Simulation summary

| compound | symmetry | system | functional | remark | substitution energy [eV] |
|---|---|---|---|---|---|
| La2IrIn8 | Cmmm | Hf substituting for La, 1 in 6 | SevenNet-0 (machine-learned potential) | - | 1.72 |
| weberite (AlMgNa₂F₇) | - | S substitutional on F (next to 1 Al), substituted fraction x = 1/28 | r²SCAN+D3(BJ)-ATM | doubtful: it includes the strain energy of another functional's geometry | 5.96 |